First-principles data

r2SCAN gives YMnSi (P4/nmm, #129) a volume of the unit cell (Z = 2) of 111.1 Å³ and a volume per atom of 18.52 Å³.